formula & space group & theory & γ [mJ/(mol K²)] \\
\hline
AlNi$_4$V & C2/m, #12 & PBEsol+DMFT & 13.788 \\
In$_3$Mg$_3$PtRh$_2$ & P$\bar{6}$2m, #189 & PBEsol+DMFT & 9.477 \\
AlNbTiW & P4mm, #99 & PBEsol+DMFT & 5.864 \\
ZrNbAl6 & Cmmm & PBEsol+DMFT & 5.128 \\